Crystal  Space group  Theory  Total spin moment [μB per formula unit]
Tl3BaV5O15  P-1  r2SCAN+rVV10  0.00
Sr3YO4  P2/c  r2SCAN+rVV10  0.00